DFT results

We ran r2SCAN on Li2MnIrO6 (C2) and found that its lowest spin-wave speed c_min is 8.3 km s⁻¹. When Ag2RuO2F4 (C2/m) is calculated with r2SCAN+rVV10 shifted to the HSE06 gap, the n(0) is 2.57, the high-frequency dielectric constant ε∞ is 6.62, the Δn(λ → ∞) is 1.617, the 589 nm birefringence is 4.118 and the photon energy at which the direct absorption coefficient reaches 1 μm⁻¹ is 2.07 eV. We ran r2SCAN with HSE06 band edges on substitutional boron on the silicon site in Ca3Al2Si3O12 (Ia-3d) (defect formation energy minimized over growth conditions) (remark: further charges may be stable) and found that its defect formation energy ΔHD,q (q = +1, EF = EV) is 1.37 eV, its defect formation energy ΔHD,q (q = 0, EF = EV) is 2.58 eV and its defect formation energy ΔHD,q (q = -1, EF = EV) is 4.46 eV. We ran LDA on HfRuI6 (P-31m) ((0001) plane strained biaxially by +1.5%, remaining dimensions unchanged) and found that its lowest optical phonon frequency at Γ (imaginary shown as negative) is -55.45 cm^-1. When HfFe2Al5 (I4/mmm) is calculated with r2SCAN, the magnetic moment at the Fe site is 2.46 Bohr magnetons. We ran r2SCAN on PdSnS (Pca2_1) and found that its electron effective mass for density of states calculations is 0.46 m₀, its effective DOS Nc (T = 300 K) is 7.9e+18 per cm³, its spacing of the two lowest CBs is 0.11 eV, its hole effective mass mh* is 0.53 m₀, its hole DOS effective mass is 1.8 m₀ and its effective density of states in the valence band at 300 K is 5.8e+19 per cm³. When Y3PS2 (P-3m1) is calculated with PET-OMat-S (machine-learned potential), the highest zone-center phonon frequency of the computed cell is 301.0 cm^-1. When Ca2NiPtP2 (Pmc2_1) is calculated with HSE06, the computed band-gap energy is 0.32 eV. When CaPbMoO5 (Imm2) is calculated with HSE06, the computed band-gap energy is 3.41 eV. When a P2_1/m ZrSe3(101)/Pnnm InS(100) stack is calculated with r2SCAN+rVV10, the W_sep is 0.232 J m⁻², the shortest film–substrate distance is 2.62 Å and the interface dipole Δ is -0.801 eV. We ran vdW-DF3-opt2 on CdSiP2 (I-42d) and found that its elastic constant C33 is 104 GPa, its elastic constant C44 is 53.1 GPa and its elastic constant C66 is 50.3 GPa. We ran r2SCAN on Sc2Ru5GaB2 (P4/mbm) and found that its spectral reflectance R(λ) at 450 nm is 42 %, its spectral reflectance R(λ) at 550 nm is 37 %, its spectral reflectance R(λ) at 633 nm is 48 % and its spectral reflectance R(λ) at 650 nm is 49 %.